DFT results

La2Cu3ZnAl4 (space group P-4m2) / r2SCAN meta-GGA / conventional cell volume (10 atoms) 189.8 Å³
Tl2MgBr4 (space group I4/mmm) / r2SCAN meta-GGA / conventional cell volume (Z = 2) 457.8 Å³
CoNiSi2 (space group Pmn21) / PET-MAD-S 1.6 (machine-learned potential) / conventional cell volume (8 atoms) 93.28 Å³ / volume per atom 11.66 Å³
hexagonal KTlSi (space group P-6m2, #187) / r2SCAN meta-GGA / conventional cell volume (3 atoms) 96.36 Å³ / volume per atom 32.12 Å³
Hf2TiCrN4 (space group P2/m) / GGA-PBE / conventional cell volume 83.60 Å³ / number of atoms in the cell 8 / volume per atom 10.45 Å³
trigonal Cd2Zn6S5Se3 (space group P3m1, #156) / MACE-MPA-0 (machine-learned potential) / conventional cell volume (16 atoms) 366.9 Å³ / volume per atom 22.93 Å³
tetragonal Cu2AgZn (space group P4mm, #99) / vdW-DF2 / conventional cell volume 62.81 Å³ / number of formula units Z 1
A15 Nb3Ga / GGA-PBEsol / conventional cell volume (8 atoms) 133.9 Å³ / volume per atom 16.74 Å³
Ac2MgS4 (space group Ama2) / r2SCAN meta-GGA / conventional cell volume (Z = 4) 753.8 Å³
trigonal BaZnCu2P2 (space group P-3m1, #164) / GGA-PBEsol / conventional cell volume 104.2 Å³ / number of formula units Z 1
tetragonal Ag2MgSiS4 (space group I-42m, #121) / r2SCAN meta-GGA / conventional cell volume (16 atoms) 346.9 Å³ / volume per atom 21.68 Å³
Zr4Si3Ge (space group P2/m) / PET-OMAD-S (machine-learned potential) / conventional cell volume 143.1 Å³ / number of atoms in the cell 8
tetragonal KGaGeSe4 (space group I-4, #82) / GGA-PBEsol / conventional cell volume (14 atoms) 408.8 Å³ / volume per atom 29.20 Å³
tetragonal Rh5TlAl4 (space group P4/mmm, #123) / GGA-PBEsol / conventional cell volume 140.1 Å³ / number of formula units Z 1
orthorhombic Hg3CdSe4 (space group Pmn21, #31) / r²SCANh / conventional cell volume 466.4 Å³ / number of formula units Z 2
Rb3Ta2AsS11 (space group Cc) / r2SCAN meta-GGA / conventional cell volume 1857 Å³ / number of formula units Z 4
Ba2ZrSnO6 (space group Fm-3m) / DFT-LDA / conventional cell volume 560.3 Å³ / number of formula units Z 4
AlB2-type titanium diboride (space group P6/mmm, #191) / GGA-PBE / conventional cell volume (Z = 1) 25.68 Å³
BaIrO5 (space group P-1) / r2SCAN meta-GGA / conventional cell volume 193.3 Å³ / number of atoms in the cell 14
triclinic PtCu5Ni (space group P1, #1) / r2SCAN meta-GGA / conventional cell volume (7 atoms) 83.39 Å³
tetragonal AlIn2P2As (space group I-4m2, #119) / GGA-PBEsol / conventional cell volume (12 atoms) 293.2 Å³
spinel CoFe2O4 (space group Fd-3m) / GGA-PBEsol (remark: doubtful: the run may have ended in a false, metastable or unconverged electronic or spin state) / conventional cell volume 513.3 Å³ / number of formula units Z 8 / volume per atom 9.165 Å³
tetragonal Mg2La3Ag (space group P4/mmm, #123) / PET-OMat-S (machine-learned potential) / conventional cell volume (Z = 1) 180.9 Å³
rhombohedral Ti2CN (space group R-3m, #166) / r2SCAN meta-GGA / conventional cell volume (hexagonal axes, 12 atoms) 117.5 Å³ / volume per atom 9.790 Å³